Simulation summary

Calculations on Sc8Fe2Zn [Imm2] with r2SCAN yield a Sc 3d contribution to N(E_F) in states per eV per Sc atom of 0.56, a Fe 3d contribution to N(E_F) in states per eV per Fe atom of 0.46 and a Zn 3d contribution to N(E_F) in states per eV per Zn atom of 0.007. With r2SCAN+rVV10, we obtain for tetragonal Pa2Cs3Se5F2 [#139] a Pa 6d contribution to N(E_F) in states per eV per Pa atom of 0.004, a Pa 5f contribution to N(E_F) in states per eV per Pa atom of 5.56, a Se 4p contribution to N(E_F) in states per eV per Se atom of 0.001 and a F 2p contribution to N(E_F) in states per eV per F atom of 0.00. Calculations on monoclinic Ti4CN [#10] with r2SCAN yield a Ti 3d contribution to N(E_F) in states per eV per Ti atom of 0.93, a C 2p contribution to N(E_F) in states per eV per C atom of 0.11 and a N 2p contribution to N(E_F) in states per eV per N atom of 0.055. Calculations on tetragonal Sc3Se [#82] with r2SCAN yield a Sc 3d contribution to N(E_F) in states per eV per Sc atom of 0.98 and a Se 4p contribution to N(E_F) in states per eV per Se atom of 0.055. With r2SCAN, we obtain for orthorhombic V2NbB4 [#71] a Nb 4d contribution to N(E_F) in states per eV per Nb atom of 0.48, a V 3d contribution to N(E_F) in states per eV per V atom of 0.90 and a B 2p contribution to N(E_F) in states per eV per B atom of 0.063. Calculations on orthorhombic PdZr4N2 [#63] with r2SCAN yield a Zr 4d contribution to N(E_F) in states per eV per Zr atom of 0.74, a Pd 4d contribution to N(E_F) in states per eV per Pd atom of 0.37 and a N 2p contribution to N(E_F) in states per eV per N atom of 0.10. With r2SCAN, we obtain for tetragonal GaMn2 [#139] a Mn 3d contribution to N(E_F) in states per eV per Mn atom of 0.96, a Ga 4s contribution to N(E_F) in states per eV per Ga atom of 0.036 and a Ga 4p contribution to N(E_F) in states per eV per Ga atom of 0.25. With r2SCAN, we obtain for cubic GaAgY2 [#225] an Y 4d contribution to N(E_F) in states per eV per Y atom of 0.91, an Ag 4d contribution to N(E_F) in states per eV per Ag atom of 0.064, a Ga 4s contribution to N(E_F) in states per eV per Ga atom of 0.034 and a Ga 4p contribution to N(E_F) in states per eV per Ga atom of 0.12. With r2SCAN, we obtain for orthorhombic Pt6Rh5Fe [#71] a Fe 3d contribution to N(E_F) in states per eV per Fe atom of 0.41, a Rh 4d contribution to N(E_F) in states per eV per Rh atom of 1.48 and a Pt 5d contribution to N(E_F) in states per eV per Pt atom of 0.96. Calculations on monoclinic AlZn2Au8 [#12] with r2SCAN yield an Au 5d contribution to N(E_F) in states per eV per Au atom of 0.074, a Zn 3d contribution to N(E_F) in states per eV per Zn atom of 0.005 and an Al 3p contribution to N(E_F) in states per eV per Al atom of 0.39. With r2SCAN, we obtain for tetragonal Rh5Mn4Mg [#123] a Mn 3d contribution to N(E_F) in states per eV per Mn atom of 0.53 and a Rh 4d contribution to N(E_F) in states per eV per Rh atom of 0.78. Calculations on tetragonal SnPd8 [#139] with r2SCAN yield a Pd 4d contribution to N(E_F) in states per eV per Pd atom of 1.00, a Sn 5s contribution to N(E_F) in states per eV per Sn atom of 0.12 and a Sn 5p contribution to N(E_F) in states per eV per Sn atom of 0.18. Calculations on HfCuZn2 [Cmcm] with r2SCAN yield a Hf 5d contribution to N(E_F) in states per eV per Hf atom of 1.42, a Cu 3d contribution to N(E_F) in states per eV per Cu atom of 0.15 and a Zn 3d contribution to N(E_F) in states per eV per Zn atom of 0.018. Calculations on orthorhombic CoCrTa [#74] with r2SCAN yield a Ta 5d contribution to N(E_F) in states per eV per Ta atom of 0.89, a Cr 3d contribution to N(E_F) in states per eV per Cr atom of 0.85 and a Co 3d contribution to N(E_F) in states per eV per Co atom of 0.74. With r2SCAN, we obtain for hexagonal Sn6Au4Ba [#187] a Ba 5d contribution to N(E_F) in states per eV per Ba atom of 0.28, an Au 5d contribution to N(E_F) in states per eV per Au atom of 0.082, a Sn 5s contribution to N(E_F) in states per eV per Sn atom of 0.096 and a Sn 5p contribution to N(E_F) in states per eV per Sn atom of 0.39. With r2SCAN, we obtain for YPd3Au4 [I4/mmm] an Y 4d contribution to N(E_F) in states per eV per Y atom of 0.54, a Pd 4d contribution to N(E_F) in states per eV per Pd atom of 0.43 and an Au 5d contribution to N(E_F) in states per eV per Au atom of 0.15.